DFT results

When orthorhombic Hg2Mo3Te3 in Cmcm, #63 is calculated with r2SCAN+rVV10, the formation energy is -0.17 eV atom⁻¹.
We ran r²SCAN on orthorhombic Cu2Ni(CN)3 in Cmc21, #36 and found that its formation energy is 0.43 eV atom⁻¹.
When Ba4NF5 in P2/m is calculated with HSE06, the formation energy is -3.08 eV atom⁻¹.
When Zr2CN in R3m is calculated with PET-OMat-S (machine-learned potential), the formation energy is -0.94 eV atom⁻¹.